Calculated properties

| Formula | Space group | Functional | Result |
|---|---|---|---|
| In₅Ga₄ | C2/m, No. 12 | r2SCAN meta-GGA | mean Bader charge (In) 0.17 e; mean Bader charge (Ga) -0.21 e |
| LaMgCu4 | F-43m | r2SCAN meta-GGA | field gradient Vzz (La) 0.00 ×10²¹ V/m²; field gradient Vzz (Mg) 0.00 ×10²¹ V/m²; field gradient Vzz (Cu) -4.12 ×10²¹ V/m²; field gradient's asymmetry (Cu) 0.00; quadrupole coupling size (Cu) 21.9 MHz; highest NQR line (Cu) 11.0 MHz |